Crystal & Symmetry & Method & Calculated minimum direct band gap with spin-orbit coupling [eV] \\
\hline
ZnTlCsF₆ & Imma & DFT (r2SCAN) & 2.11 \\
SnSr₂ & Pnma & DFT (r2SCAN) & 0.50 \\
C₁₆H₁₄Cu₂I₂S₂ & P1̄ & r2SCAN+rVV10 & 2.61 \\
Sr₇HfB₆O₁₈ & R3̄ & DFT (r2SCAN) & 5.03 \\
AgVTeO5 & P21/c & DFT (r2SCAN) & 2.65 \\
PaCs₃F₈ & C2/c & DFT (r2SCAN) & 4.55 \\
PaCa₂K₃Se₆ & C2/m & r2SCAN+rVV10 & 1.91 \\
Hg(NH2)Cl & Pmma & r2SCAN+rVV10 & 3.04 \\